Simulation summary

Formula  Space group  Case  Method  Remark  Result
RbOH·H₂O  Cmc2₁  N incorporated on the O sublattice, Wyck. 4a, frac. coords. 0 0.47 0.1  r²SCAN with HSE06 band edges  -  PL FWHM (300 K, electron capture, initial charge 0) 1.23 eV
C₈H₃BrS₃  P2₁/c  -  r²SCAN+rVV10  -  bromine 4p band centre (filled states only, valence band top at zero) -3.33 eV
Y5Ni2Te  I4/mcm  -  r2SCAN  -  atomic volume 24.5 A^3/atom
Bi1 Cr1 Ga1 O5  C2/c  -  r²SCAN+U  -  gallium 4p occupation number per atom 0.8; centre of gravity of the occupied Ga 4p states with respect to the Fermi energy -4.49 eV; chromium 3d occupation number per atom 4.0; centre of gravity of the occupied Cr 3d states with respect to the Fermi energy -3.18 eV; oxygen 2p occupation number per atom 4.9; centre of gravity of the occupied O 2p states with respect to the Fermi energy -3.43 eV
MoTe₂ (molybdenum ditelluride)  P6̄m2  missing Mo atom, 2g (0, 0, 0.25), in the defect's most favourable growth limit  r²SCAN+rVV10 with HSE06 band edges  further charges may be stable  E_form at the VBM (q = +2) 1.72 eV; E_form at the VBM (q = +1) 2.20 eV; E_form at the VBM (q = 0) 2.62 eV; E_form at the VBM (q = -1) 3.32 eV; E_form at the VBM (q = -2) 4.24 eV
Fe1 Mo4 O15 Sr5  P1  -  r²SCAN+U  -  heat of formation -2.59 eV atom⁻¹
B19 MoRh  -  calculated at 300 K  r2SCAN  -  heat-carrier mean free path (median) 26 nm; median group velocity vg of the heat carriers 2.2 km/s; median phonon lifetime (heat-carrying modes) 12 ps
Sc6Co5Rh  Cmmm  -  r2SCAN  -  shear modulus μ 66.1 GPa; Young's modulus 164 GPa; negative ratio of transverse to axial strain 0.24; mass density 5.88 g/cm³; B 107 GPa; elastic anisotropy index Aᵁ 0.10